DFT results

r2SCAN+rVV10 predicts that BSeF in R3m (at 300 K) has a volumetric heat capacity at constant volume of 1.94 MJ/(m³ K).
DFT (r2SCAN) predicts that SrHf4(AsO4)6 in R-3 (at 300 K) has a volumetric heat capacity at constant volume of 1.92 MJ/(m³ K).
DFT (r2SCAN) predicts that Tm6ReO12 in R-3 (at 600 K) has a volumetric heat capacity at constant volume of 3.04 MJ/(m³ K).
DFT (r2SCAN) predicts that Ag2Al2SnS6 in C2/m (at 300 K) has a volumetric heat capacity at constant volume of 1.68 MJ/(m³ K) and a third- to second-order force ratio F3/F2 in percent at classical thermal displacements of 17.
r2SCAN+rVV10 predicts that Pd(NO3)2 in P2_1/c (at 300 K) has a volumetric heat capacity at constant volume of 2.14 MJ/(m³ K).